Computed values

germanium containing 10^20.07 gallium atoms per cm³ and grown at 850 °C / VASP (PBEsol) (remark: an upper limit) / log10(compensating charge concentration [cm^-3]): 12
10^17.7 cm⁻³ Al-doped 4H-SiC from growth at 1200 °C and anion share 0.8 / HSE06 defect energies in mass action (remark: an upper limit) / log10(compensating charge concentration [cm^-3]): 12
WS2, doped with 10^20.05 cm⁻³ Nb, grown at 1100 °C with anion share 0.5 / VASP (PBEsol with hybrid band edges) (remark: an upper limit) / log10(compensating charge concentration [cm^-3]): 12